First-principles data

Q: What does DFT (r2SCAN) give for Al$_{3}$AuCo$_{2}$Zr$_{3}$ (P$\bar{6}$2m, No. 189)?
A: The L* (CIELAB colour) is 81, the CIELAB a* (+ red, − green) is 0.00, the CIE 1976 b* coordinate is 2 and the CIELAB chroma C* is 2.

Q: What does DFT (r2SCAN) give for Ca$_{2}$Ir$_{4}$MgSn$_{3}$ (P$\bar{4}$m2, No. 115)?
A: The L* (CIELAB colour) is 79, the CIELAB a* (+ red, − green) is 2, the CIE 1976 b* coordinate is 2 and the CIELAB chroma C* is 3.